DFT results

Calculations on rock-salt tantalum carbide (Fm-3m, #225) with AM05 yield a unit cell volume of 87.34 Å³ and a number of formula units Z of 4.
With PBEsol, we obtain for GaNb₂ (I4/mmm, #139) a unit cell volume (Z = 2) of 100.2 Å³.
Calculations on Ag (Im-3m) with PBE yield a unit cell volume (2 atoms) of 35.92 Å³ and a volume per atom of 17.96 Å³.
Calculations on YOF (yttrium oxyfluoride) (P-3m1, #164) with r²SCAN yield a unit cell volume (Z = 10) of 405.0 Å³.
With MACE-MPA-0+D3(BJ) (machine-learned potential), we obtain for Al₃GaO₆ (R-3, #148) a unit cell volume (hexagonal axes) of 280.1 Å³ and a number of formula units Z of 3.
With PBE, we obtain for ZrSe2 (P42/nmc) a unit cell volume (6 atoms) of 146.6 Å³.
Calculations on ordered CoGe₀.₅Si₀.₅ (P2₁, #4) with MACE-MPA-0 (machine-learned potential) yield a unit cell volume of 92.31 Å³, a number of atoms in the cell of 8 and a volume per atom of 11.54 Å³.
Calculations on Al₆Fe₂NaSi₃ (P6/mmm, #191) with r²SCAN yield a unit cell volume (12 atoms) of 191.9 Å³.
With PET-OMAD-S (machine-learned potential), we obtain for Cd₂Pt₄Y₃Ca (C2, #5) a unit cell volume of 424.6 Å³ and a number of atoms in the cell of 20.
Calculations on monoclinic germanium phosphide with MS2 yield a unit cell volume of 552.5 Å³, a number of formula units Z of 12 and a volume per atom of 23.02 Å³.
With PBE, we obtain for AlLi₅B₂ (P3m1, #156) a unit cell volume of 120.9 Å³ and a number of atoms in the cell of 8.
With PBE, we obtain for Ni3B4As4 (P-43m) a unit cell volume of 137.3 Å³ and a number of formula units Z of 1.
Calculations on ordered AlSe₀.₅S₀.₅ (R3m, #160) with r²SCAN+D3(BJ) yield a unit cell volume (hexagonal axes, 12 atoms) of 278.5 Å³.
With r²SCAN, we obtain for SmN (samarium nitride) (Fm-3m, #225) a unit cell volume (Z = 4) of 129.8 Å³ and a volume per atom of 16.22 Å³.
With MS-B86bl, we obtain for Al₄AgNi (P3m1, #156) a unit cell volume (6 atoms) of 90.58 Å³.
Calculations on Zr₄Th₂H₁₃ (Imm2, #44) with r²SCAN yield a unit cell volume (Z = 2) of 384.2 Å³ and a volume per atom of 10.11 Å³.
Calculations on In₅P₄Sb (I-4, #82) with HSE06 yield a unit cell volume of 546.4 Å³ and a number of formula units Z of 2.
Calculations on ordered Sc₀.₅In₀.₅N (R-3m, #166) with PBE yield a unit cell volume (hexagonal axes, 12 atoms) of 147.0 Å³.
With r²SCAN+D4, we obtain for chalcopyrite copper indium diselenide (I-42d, #122) a unit cell volume of 388.5 Å³ and a number of formula units Z of 4.
With HSE03, we obtain for LaCoIn6 (P4/mmm) a unit cell volume of 193.8 Å³, a number of atoms in the cell of 8 and a volume per atom of 24.23 Å³.
With PET-OMAD-S (machine-learned potential), we obtain for CaHfH6 (C2/m) a unit cell volume (16 atoms) of 122.8 Å³ and a volume per atom of 7.673 Å³.
With TPSS, we obtain for HgAgFrS₂ (I-4m2, #119) a unit cell volume (Z = 2) of 276.7 Å³.
With PBEsol, we obtain for Ni₂LaSbC (Cmcm, #63) a unit cell volume of 328.3 Å³, a number of formula units Z of 4 and a volume per atom of 16.42 Å³.
With r²SCAN, we obtain for RhLa₂O₄ (Cmce, #64) a unit cell volume (Z = 4) of 409.1 Å³ and a volume per atom of 14.61 Å³.
With r²SCAN+D3(BJ)-ATM, we obtain for La₂GeI₂ (R-3m, #166) a unit cell volume (hexagonal axes, Z = 3) of 568.7 Å³ and a volume per atom of 37.91 Å³.
With GFN1-xTB (tight binding), we obtain for Ga₃InP₃As (R3m, #160) a unit cell volume (hexagonal axes) of 561.7 Å³, a number of formula units Z of 3 and a volume per atom of 23.40 Å³.
With SevenNet-0 (machine-learned potential), we obtain for wurtzite boron nitride a unit cell volume (4 atoms) of 23.89 Å³.
With PBEsol, we obtain for ScMg₂ (P6₃/mmc, #194) a unit cell volume of 138.8 Å³, a number of atoms in the cell of 6 and a volume per atom of 23.13 Å³.
With PBE, we obtain for Zn₂SeTe (P3m1, #156) a unit cell volume of 106.2 Å³ and a number of formula units Z of 1.
With PET-OMAD-S (machine-learned potential), we obtain for YSc3Ag4 (Im-3m) a unit cell volume of 324.2 Å³ and a number of formula units Z of 2.
With r²SCAN, we obtain for Cu₂ScSi₂ (I4/mmm, #139) a unit cell volume of 144.9 Å³ and a number of atoms in the cell of 10.
Calculations on NbCoSr₂O₆ (Fm-3m, #225) with r²SCAN+U yield a unit cell volume of 469.2 Å³ and a number of atoms in the cell of 40.